Computed values

Within DFT-r2SCAN, Ge2N2O [Cmc2_1] is found to have a maximum TSM electromechanical coupling k² of 3.4 %, a largest effective e31 of a substrate-clamped film of 0.45 C m⁻² and a largest piezoelectric energy harvesting (PEH) figure of merit of 3.4 GPa.

The (100) facet of Cu2S4SiSr [I-42m] (12.3-Å-thick slab) was studied in HSE03, where its E_vac − E_CBM equals 3.1 eV.

PdPt4S8 [R-3m] (calculated at 600 K) was studied in DFT-r2SCAN (remark: metallic, and in good metals electrons carry most of the heat; the lattice part leaves out scattering by electrons, so may be too high), where its lattice thermal conductivity equals 1.2 W/(m·K), its isotope-pure lattice thermal conductivity (LTC) equals 1.3 W/(m·K), its κ_lat (grain size 100 nm) equals 1.1 W/(m·K), its thermal diffusivity due to phonons equals 0.61 mm²/s, its volumetric specific heat at constant volume equals 2.05 MJ/(m³ K) and its specific-heat-weighted anharmonic phonon linewidth in percent of frequency equals 7.6.

Within r2SCAN+rVV10, Na3TlBr6 [P21/c] is found to have a 1D u_rms(Na) at 0 K of 0.085 Å, a 1D u_rms(Tl) at 0 K of 0.040 Å and a 1D u_rms(Br) at 0 K of 0.057 Å.

Within r2SCAN+rVV10, Bi5S8 [F-43m] is found to have a plasma frequency of 0.57 eV, a Fermi velocity vF (rms) of 1.25 ×10⁵ m/s, a resistivity–mean free path product (ρλ) of 250 ×10⁻¹⁶ Ω m² and a charge-current spin polarization Pj of -63 %.

A native O interstitial in insoluble anhydrite (CaO4S) was studied in DD-RSH-CAM, where its (+1/0) thermodynamic transition level above the valence band edge equals 3.27 eV, its (+1/0) thermodynamic transition level below the conduction band edge equals 7.56 eV, its (0/-1) thermodynamic transition level above the valence band edge equals 4.99 eV, its (0/-1) thermodynamic transition level below the conduction band edge equals 5.84 eV, its (-1/-2) thermodynamic transition level above the valence band edge equals 7.10 eV and its (-1/-2) thermodynamic transition level below the conduction band edge equals 3.73 eV.

Within r2SCAN+rVV10, BaPdScTe3 [P2_1/m] is found to have an average volume per atom of 30 Å³ per atom.

Within r2SCAN+rVV10, InAl2Sb3 [Cc] (at 600 K) is found to have a κL along a of 7.1 W/(m·K), a b-direction phonon thermal conductivity kph of 6.5 W/(m·K) and a phonon thermal conductivity parallel to c of 6.6 W/(m·K).